Ru₂Si/ZnS(110) interface
functional: r2SCAN
interfacial energy γ: 1.49 J m⁻²

monoclinic SrEuGa₈ intermetallic (No. 12)
functional: MACE-MPA-0 (machine-learned potential)
G_VRH: 20.37 GPa
Young's modulus (Voigt–Reuss–Hill average): 52.78 GPa
VRH Poisson's ratio: 0.296
longitudinal wave velocity of the polycrystalline aggregate: 3.363 km/s
transverse sound velocity vt of the polycrystalline aggregate: 1.812 km/s
Debye temperature derived from elastic moduli: 217.1 K

orthorhombic gadolinium nickel silicide (GdNiSi₃) (No. 65), transition: Néel
functional: r2SCAN+U linear response, Monte Carlo
T_N (linear response): 32 K

monoclinic La₆SbAs₂S₃ (No. 12), 121Sb Mössbauer resonance
functional: r2SCAN+rVV10
δ(Sb) relative to InSb: 1.11 mm/s
quadrupole coupling eQV_zz at the Sb site: -0.64 mm/s
EFG Vzz (Sb): 1.47 ×10²¹ V/m²
EFG asymmetry parameter η at the Sb site: 0.70

orthorhombic YBO₃ (No. 63)
functional: r2SCAN
average linear thermal expansion coefficient at 300 K: 6.7 ×10⁻⁶ K⁻¹
mean coefficient of linear thermal expansion from 300 to 1000 K: 8.3 ×10⁻⁶ K⁻¹
αL (full QHA, 300 K): 6.9 ×10⁻⁶ K⁻¹
Grüneisen parameter γ at 300 K: 1.42
thermal pressure slope αV·KT at 300 K: 3.4 MPa/K
zero-point volume expansion: 0.82 % of volume

trigonal NpLa₃P₂N₈ (No. 164)
functional: HSE06
calculated band gap: 1.8 eV

InTeCl (P21/c)
functional: r2SCAN+rVV10 shifted to the HSE06 gap
static index of refraction (electronic only): 2.50
high-frequency dielectric constant: 6.24
real refractive index (589 nm): 2.74
static electronic birefringence: 0.106
birefringence at a wavelength of 589 nm: 0.170
lowest photon energy with direct absorption coefficient α_dir ≥ 1 μm⁻¹: 2.64 eV

tetragonal magnesium rhodium phosphide (Mg₃Rh₅P₂) (No. 127)
functional: r2SCAN
ħω_p (intraband, unscreened): 3.81 eV
lowest principal unscreened plasma frequency: 2.12 eV
position of the lowest plasmon resonance: 19.41 eV
localised surface plasmon Q factor (−ε1/ε2) for 633 nm light: 0.24
absorptance averaged over the solar spectrum in the opaque limit: 43 %
daylight transmission at 10 nm thickness: 33 %

orthorhombic barium thulium oxide (BaTm₂O₄) (No. 62)
functional: r2SCAN
bulk modulus B0: 136 GPa

triclinic cesium lanthanum indium iodide (CsLaIn₄I₈) (No. 1)
functional: r2SCAN+rVV10
bulk modulus B0: 14 GPa

orthorhombic radium niobium oxide (RaNb₂O₆) (No. 20)
functional: r2SCAN
lattice thermal conductivity along the most conductive direction at 300 K (BTE, r2SCAN): 2.38 W m⁻¹ K⁻¹

orthorhombic Au₆CdAg intermetallic (No. 65)
functional: HSE06
mean atomic volume: 18 Å³/atom

monoclinic CoPtAl₂ intermetallic (No. 4), +1.5% uniaxial strain along [100], other dimensions held
functional: PBEsol
net magnetic moment μ: 0.2 Bohr magnetons per atom

Nb14MoSn (P4/mmm)
functional: r2SCAN
shear modulus μ: 25.9 GPa
Young's modulus (Y): 74.2 GPa
Poisson's ratio ν: 0.43
mass density: 8.70 g/cc
bulk modulus under hydrostatic loading: 175 GPa
elastic anisotropy (universal index): 3.3

CdI2-type ZrTe₂, holes
functional: HSE06+SOC
Seebeck coefficient α for a doping density of 1e+18/cm³ at 300 K: -16 μV/K
Seebeck coefficient α for a doping density of 1e+19/cm³ at 300 K: -16 μV/K
Seebeck coefficient α for a doping density of 1e+20/cm³ at 300 K: -14 μV/K
Seebeck coefficient α for a doping density of 1e+21/cm³ at 300 K: 13 μV/K

KNa2LaBr6 (R3)
functional: r2SCAN+rVV10
m*_DOS (electrons): 45 m₀
conduction-band effective DOS at 300 K: 7.7e+21 cm⁻³
splitting between the lowest and second-lowest conduction bands: 0.04 eV
hole eff. mass: 17 m₀
hole DOS effective mass: 19 m₀
valence-band effective DOS at 300 K: 2e+21 cm⁻³

rhombohedral FrCrC₂O₆ (No. 148)
functional: r2SCAN+U
EFG Vzz (C): 2.97 ×10²¹ V/m²
EFG asymmetry parameter η at the C site: 0.00
EFG Vzz (O): 12.7 ×10²¹ V/m²
EFG asymmetry parameter η at the O site: 0.97
magnitude of e²qQ/h at the O site: 7.84 MHz
highest NQR transition frequency for O: 2.08 MHz

Rb2KAlCl6 (Fm-3m)
functional: r2SCAN+rVV10
mean atomic volume: 28 Å³/atom

tetragonal magnesium cobalt silicide (MgCoSi) (No. 129)
functional: r2SCAN
Fermi-level DOS projected onto Co 3d orbitals (per eV per Co atom): 0.54
Fermi-level DOS projected onto Si 3p orbitals (per eV per Si atom): 0.35

K2InGaBr4 (P2/m)
functional: r2SCAN+rVV10
E_hull: 103 meV/atom
atomisation energy per atom: 2.94 eV per atom
mass density: 3.55 g/cc

monoclinic LaPdCuSn₂ intermetallic (No. 11)
functional: r2SCAN
E_form: -0.7 eV per atom

monoclinic strontium gold phosphide (Sr₂AuP₂) (No. 12)
functional: HSE06
calculated SOC-corrected band gap: 0.12 eV

Sr2AlSbTe5 (Cmc21)
functional: r2SCAN+rVV10
elastic constant C11: 75.0 GPa
elastic constant C12: 19.5 GPa
elastic constant C13: 28.7 GPa
elastic constant C22: 50.3 GPa
elastic constant C23: 30.4 GPa
elastic constant C33: 47.3 GPa

triclinic Co₂Ti₃VP₆O₂₄ (No. 1)
functional: r2SCAN+U
net magnetic moment μ: 0.1 Bohr magnetons per atom

Al2SiS (I-42d), (110) surface, 3.9 Å film
functional: PBEsol
surface electron affinity: 3.9 eV

Heusler AlCo₂Nb, -1.5% uniaxial strain along [001], other dimensions held
functional: PBEsol
net magnetic moment μ: 0.5 Bohr magnetons per atom
measured: unstrained AlCo2Nb (Fm-3m): saturation moment per atom = 0.338 μB (at 4.2 or 5 K)

orthorhombic LaPdGa₂ intermetallic (No. 65)
functional: r2SCAN
shear modulus μ: 44.3 GPa
Young's modulus (Y): 114 GPa
Poisson's ratio ν: 0.29
mass density: 7.48 g/cc
bulk modulus under hydrostatic loading: 89.8 GPa
elastic anisotropy (universal index): 0.45

Hg2In2ZrCl6 (C2/m)
functional: r2SCAN+rVV10 shifted to the HSE06 gap
calculated E_onset − Eg: 0.29 eV
lowest photon energy with direct absorption coefficient α_dir ≥ 10 μm⁻¹: 2.16 eV
limiting efficiency of a 0.5-micrometre-thick solar cell based on the direct absorption spectrum: 25.1 %

sulvanite-type VCu₃Te₄, neutral point defect Vac(Te), Te-rich
functional: r2SCAN+rVV10
defect formation energy (no ionic relaxation): 3.74 eV
ΔM_tot: 0.0 μ_B

rhombohedral thallium thulium sulfide (TlTmS₂) (No. 166), (101̄4)-oriented surface, top layer S, then TlTm, from the bulk band edges
functional: r2SCAN+rVV10
remark: 4f levels left out
surface electron affinity: 2.8 eV

triclinic C₉H₇FeO₄ (No. 2)
functional: r2SCAN+rVV10
elastic constant C45: 1.7 GPa
elastic constant C46: -1.9 GPa
elastic constant C56: -2.2 GPa

rock-salt YSb (No. 225)
functional: PBEsol+SOC
resistivity temperature coefficient α at 300 K: 0.36 % per K
resistivity ρ at T = 77 K: 3.1 μΩ·cm
current-weighted carrier mean free path ℓ (300 K): 26 nm
Drude scattering time τ at 300 K: 35 fs
electronic contribution to the thermal conductivity at 300 K (Wiedemann–Franz law): 37 W m⁻¹ K⁻¹
ωp: 2.7 eV